| formula | space group | functional | minimum magnesium–gallium bond distance d<sub>min</sub> [Å] | minimum strontium–gallium bond distance d<sub>min</sub> [Å] |
|---|---|---|---|---|
| Ga<sub>2</sub>Mg<sub>3</sub>Sr<sub>2</sub> | No. 12 | r²SCAN | 2.86 | 3.38 |